Calculated properties

formula, space group, theory, result
CoF6Si, R-3, r2SCAN+U, E(next same-spin CB) − E(lowest CB) 1.07 eV; effective mass (holes) 37 m_e; valence-band density-of-states effective mass 29 m_e; valence band effective density of states N_v at 300 K 4e+21 per cm³; spacing between the uppermost valence band and the next one of like spin 0.00 eV
Co3F4O2, P21, r2SCAN+U, E(next same-spin CB) − E(lowest CB) 0.00 eV; valence-band density-of-states effective mass 15 m_e; valence band effective density of states N_v at 300 K 1.5e+21 per cm³